First-principles data

Crystal & Symmetry & Theory & Vibrational frequency with the highest IR intensity [cm^-1] & Maximum IR mode intensity [km/mol] & Total IR intensity [km/mol] & Highest LO frequency of the IR-active modes [cm^-1] \\
\hline
Ba3ZnPtO6 & R-3c & r2SCAN meta-GGA & 539 & 1711 & 6554 & 609 \\
Ca2 P2 Sr1 & P-3m1 & r²SCAN+rVV10 and r²SCAN & 267 & 1433 & 2408 & 341 \\